According to r2SCAN+U, Ba2CeSbO6 [C2/m] (at T = 300 K) has a 100 × F_cubic/F_harmonic at classical thermal displacements of 14, a % of heat-carrying phonon scattering from 4ph processes of 21 and a percentage contribution of tunneling to thermal conductivity of 18.
At the r²SCAN level, CaMg2Pd [Cmcm] shows a ΔEf of -0.48 eV per atom.
According to r2SCAN+rVV10, EuAl2Se4 [Cccm] (at T = 600 K) has a phonon frequency below which 50% of the heat is carried of 43 1/cm and a phonon frequency below which 90% of the heat is carried of 163 1/cm.
At the HSE level, BaV2PdO8 [P-3] (+2% biaxial strain in the (11-20) plane, other dimensions held) shows a calculated E_gap of 3.32 eV.